| Compound | Space group | Functional | Remark | Total magnetic moment per formula unit [μB] |
|---|---|---|---|---|
| nickel(II) oxide | P42/mmc | PBE | - | 0.00 |
| LaNb2B6 | Immm | r2SCAN | - | 0.00 |
| Mo6Co8Ni8Ge7 | Fm-3m | PBE | another spin order may be lower | 5.54 |
| Cd2AuPuO6 | C2/m | r2SCAN+U | - | 3.0 |
| Fe2Co | Cmmm | PBEsol | - | 6.81 |
| V3CrRu4 | Im-3m | r2SCAN | - | 4.48 |
| SrMg2NiF8 | P2/m | SOGGA | another spin order may be lower | 2.00 |
| BiFeO3 | R-3c | PBEsol | other calculations of this phase find no net moment | 3.11 |
| AgLa4BiO4 | Cmmm | PBE | - | 0.00 |
| LiTiO2 | Pmc21 | r2SCAN | - | 0.51 |
| Cu9Zn5 | R-3m | r2SCAN | - | 0.00 |
| Pt17GeO36 | P-3m1 | optB86b-vdW | - | 0.00 |